DFT results

Compound, Space group, System, Theory, Remark, Result
BiF2Cl, "Cmcm, no. 63", "(001) surface plane, film 3.6 angstroms in thickness", vdW-DF3-opt1, -, surface ionisation energy 8.2 eV
Pd2Ni4AgAuSn4, Immm, -, HSE06, -, theoretical E_gap 0.0 eV
NbAuAl2, "P4/mmm, no. 123", lattice parameters set to NbRhAl2 values, r2SCAN, -, (ρλ)_c 16.28 10⁻¹⁶ Ω m²
KLaHf2O6, Fm-3m, -, PBEsol, -, volume 14 Å³ per atom
LaIrPtSi2, P4/nmm, "(100) surface, 8.4 Å film", r2SCAN, -, N(E) within ~0.2 eV of EF 0.565 states/eV per atom
B8P4Br6, P-1, -, r2SCAN+rVV10, -, energy separation ΔE to the next valence band 0.25 eV
BaTiSe2S, "P4/mmm, no. 123", -, r2SCAN+rVV10, -, ρλ along the worst axis 79.2 ×10⁻¹⁶ Ω m²
Hf3Zr3GaSb2, "P-62m, no. 189", -, r2SCAN, "metallic, and in good metals electrons carry most of the heat", B/G 1.83; longitudinal elastic wave velocity (vl) 4.71 km/s; vt 2.65 km/s; average speed of sound 2.94 km/s; Debye characteristic temperature 315 K; minimum lattice thermal conductivity κ_min 0.72 W/m·K
Mn4Rh5Zn, "P4/mmm, no. 123", -, r2SCAN, -, elastic stiffness constant C11 271 GPa; elastic stiffness constant C12 151 GPa; elastic stiffness constant C13 136 GPa; elastic stiffness constant C33 266 GPa; elastic stiffness constant C44 105 GPa; elastic stiffness constant C66 109 GPa
KAsBr3, C2/m, -, HSE06, -, theoretical E_gap 3.3 eV
4H-stannic sulfide, -, -, rVV10, -, lowest optical-branch frequency at the BZ center (negative for an imaginary mode) 28.60 cm-1
Na2Al2O(BO3)2, P-31c, -, r2SCAN, -, aluminum 3p occupation number per atom 0.7; band center ε_3p − E_VBM of occupied Al states -3.29 eV; boron 2p occupation number per atom 1.1; band center ε_2p − E_VBM of occupied B states -4.04 eV; oxygen 2p occupation number per atom 5.1; band center ε_2p − E_VBM of occupied O states -2.22 eV
La3Zn2Sn, "P-3m1, no. 164", -, r2SCAN, -, E_f -0.5 eV atom⁻¹
Ba2La2ZnW2O12, "R-3, no. 148", "(01-12) surface plane, top layer O, then La", r2SCAN, -, surface energy per unit area 0.9 J/m²
CoSbS (cobalt sulfoantimonide), "Pbca, no. 61", -, r2SCAN, -, me* along a 1.3 m_e; effective mass of electrons along the crystallographic b axis 1.9 m_e; electron effective mass me* along the c direction 3.1 m_e
C16H12Cl2F2N2, "P21/c, no. 14", -, r2SCAN+rVV10, -, average partial charge on carbon by Bader partitioning 0.22 e; average partial charge on hydrogen by Bader partitioning 0.06 e; average partial charge on nitrogen by Bader partitioning -1.24 e; average partial charge on chlorine by Bader partitioning -0.22 e; average partial charge on fluorine by Bader partitioning -0.69 e